DFT results

With HISS, we obtain for triclinic C16H11ClO (P1) (+2.25% [010] uniaxial strain) a theoretical direct band gap of 3.419 eV and a mh* (harmonic average over directions) of 3.086 m₀.